| Formula | Space group | Case | Method | Film's refractive index n at 450 nm | Film's extinction coefficient k at 450 nm |
|---|---|---|---|---|---|
| BaLiSb | #194 | gap: HSE06, wavelength: 450, period: 123, width: 37, height: 185 | r²SCAN with the gap of HSE06, with independent particles | 3.45 | 1.79 |